Simulation summary

According to r2SCAN+U, ScCrF6 (Fm-3m) has an average on-site plus induced spin moment μs per Cr of 3 Bohr magnetons. At the DD-RSH-CAM level, Te on Cd's site in Cd3TeS2 (Fdd2) (site 16b at 0.02 0.08 0.51) shows a transition level ε(2+/+) measured from the VBM of 0.61 eV, a transition level ε(2+/+) measured down from the CBM of 1.49 eV, a transition level ε(+/0) measured from the VBM of 1.09 eV, a transition level ε(+/0) measured down from the CBM of 1.01 eV, a transition level ε(0/-) measured from the VBM of 1.77 eV and a transition level ε(0/-) measured down from the CBM of 0.33 eV. At the r2SCAN with HSE06 band edges level, Rh on AlAs(110) (remark: this method failed a lab check: a barrier's change between two contacts on one III–V crystal; this method failed a lab check: a barrier's change between two nitrides or other such compounds on Si or Ge) shows a Schottky barrier to the conduction band of 0.922 eV and a Schottky barrier to the valence band of 1.07 eV. According to DFT (r2SCAN), YNi3Al9 (R32) has an occupation n_4d per Y atom of 2.5, an Y 4d-band center vs. EF (occupied states) of -2.35 eV, an occupation n_3d per Ni atom of 8.9, a Ni 3d-band center vs. EF (occupied states) of -2.57 eV, an occupation n_3p per Al atom of 2.2 and an Al 3p-band center vs. EF (occupied states) of -3.58 eV. According to r2SCAN+SOC, Y4SiPTeSe (P2/m) has a calculated energy band gap of 0.00 eV. According to DD-RSH-CAM, a substitutional magnesium impurity at the scandium site in ordered Sc0.25Ga0.75N (Cm) (remark: further charges may be stable) has a zero-phonon line (ZPL) for electron capture at q = 0 of 2.77 eV, a Franck–Condon shift for electron capture at charge 0 of 0.64 eV, a mean phonon energy ħω for electron capture at q = 0 of 62 meV, a lower bound on the Huang–Rhys factor S for electron capture in charge state 0 of 10.3, a classical nonradiative multiphonon (NMP) barrier for electron capture in charge state 0 of 1.76 eV and an emission peak energy for radiative electron capture in charge state 0 of 2.13 eV. According to SCAN, Mg2NiAg (Fm-3m) has a mean atomic volume of 15.4 Å³/atom. At the DFT (r2SCAN) level, ZrAgZn14 (Amm2) shows an optical reflectivity R at 450 nm of 71 %, an optical reflectivity R at 550 nm of 70 %, an optical reflectivity R at 633 nm of 69 % and an optical reflectivity R at 650 nm of 70 %. At the r2SCAN+rVV10 level, a film of palladium diarsenide (111) on tungsten disulfide (0001) shows a closest atomic contact across the interface of 2.28 angstrom and an interface dipole (ID) of 0.15 eV. At the DFT (r2SCAN) level, Sr2MgAg3 (Cm) shows a magnesium electric field gradient (Vzz) of 0.48 ×10²¹ V/m², a Mg quadrupolar asymmetry parameter ηQ of 0.09, a magnitude of the Mg quadrupole coupling constant of 2.30 MHz and a Mg NQR frequency ν_NQR (highest line) of 0.690 MHz. At the DFT (r2SCAN) level, Mo3B2 (P4/mbm) shows an electron–phonon coupling constant λ of 0.67, a relative contribution of the three lowest phonon branches to λ of 17 %, a critical temperature for superconductivity of 6.5 K, a Tc^aniso of 6.7 K, a Tc (McMillan) of 7.1 K and a critical temperature Tc estimated with the Allen–Dynes equation of 7.3 K. At the DFT (r2SCAN) level, Hf2AuZn6 (P-3m1) shows a stiffness coefficient c11 of 179 GPa, a stiffness coefficient c12 of 81.6 GPa, a stiffness coefficient c13 of 104 GPa, a stiffness coefficient c33 of 127 GPa, a stiffness coefficient c44 of 27.6 GPa and a stiffness coefficient c14 of 16.4 GPa. At the DFT (r2SCAN) level, TlBF4 (Pnma) shows a static dielectric constant κ of 9.1. At the DFT (r2SCAN) level, BaNbO2(AsO4) (P2_1/c) shows an E_above_hull of 0.0 meV/atom, an atomization energy per atom of 5.68 eV per atom and a density ρ of 4.74 g/cm³. At the DFT (r2SCAN) level, Ba2Ag4ZnGa3 (P-4m2) shows a ρλ along the worst axis of 21.9 ×10⁻¹⁶ Ω m². According to DFT (r2SCAN), Hf2NbB2 (P4/mbm) has an interband ε2 at 0.5 eV of 63, an interband ε2 at 0.75 eV of 43, an interband ε2 at 1 eV of 38, an interband ε2 at 1.25 eV of 34, an interband ε2 at 1.5 eV of 20 and an interband ε2 at 2 eV of 12. At the hybrid DFT (HSE06) level, a neutral titanium vacancy (site 2 of 2) in Ti2VRuO6 (R3) (40-atom supercell) shows a density of states within about 0.4 eV of the Fermi energy of 0.000 states/eV per atom, a net spin magnetization integrated over the cell of 8 Bohr magnetons and a maximum atom-resolved spin moment of 1.641 Bohr magnetons. At the r2SCAN+rVV10 level, a film of titanium hydride (101) on Bi2TeO6(110) shows a closest atomic contact across the interface of 1.81 angstrom and an interface dipole (ID) of -0.313 eV. According to DFT (r2SCAN), MgAu2Sb (P4/mmm) has an orbital-resolved DOS at EF for Au 5d (eV⁻¹ per Au atom) of 0.067, an orbital-resolved DOS at EF for Sb 5s (eV⁻¹ per Sb atom) of 0.025 and an orbital-resolved DOS at EF for Sb 5p (eV⁻¹ per Sb atom) of 0.64. According to DFT (r2SCAN), MnNi6Al (P4/mmm) has a calculated energy band gap of 0.00 eV. According to DFT (r2SCAN), Al2CO (I-42d) (600 K) has a lattice thermal conductivity κL in the a direction of 17 W/m-K, a b-axis lattice thermal conductivity of 17 W/m-K and a κL along c of 20 W/m-K. At the DFT (r2SCAN) level, HfP2S6 (P4_2/m) shows a shear elastic modulus of 14.9 GPa, a tensile modulus of 37.5 GPa, a Poisson's ratio of 0.26, a density ρ of 3.28 g/cm³, a bulk modulus B of 23.4 GPa and a Ranganathan–Ostoja-Starzewski anisotropy index of 2.2. At the DFT (r2SCAN) level, La2Pd3 (Cmce) shows an absorption cross section per particle volume (C_abs/V) for a small sphere immersed in water, 400 to 700 nm of 14 μm²/μm³ and an absorption cross section per particle volume (C_abs/V) for a small sphere immersed in water, 700 to 1350 nm of 6.1 μm²/μm³. According to DFT (r2SCAN), Ba2YCu5S6 (C2/m) has a Ba-projected mean phonon frequency of 86 cm^-1, an Y-projected mean phonon frequency of 146 cm^-1, a Cu-projected mean phonon frequency of 119 cm^-1 and a S-projected mean phonon frequency of 233 cm^-1.